First-principles data

With DFT-r2SCAN, we obtain for Ti2W7 [P-3m1, #164] (+1.2% uniaxial strain along [1-100]) a ⟨ε⊥⟩ of -0.430 %. Calculations on Ir4Rh5Ni [P4/mmm, #123] (-0.5% uniaxial strain along [001]) with DFT-r2SCAN yield a ⟨ε⊥⟩ of 0.154 %. Calculations on LiNbO3-type ZnGeO3 [R3c] (-2% uniaxial strain along [11-20]) with DFT-r2SCAN yield a ⟨ε⊥⟩ of 0.627 %. With DFT-r2SCAN, we obtain for ZrPo [P63/mmc, #194] (+1.5% uniaxial strain along [1-100]) a ⟨ε⊥⟩ of -0.453 %.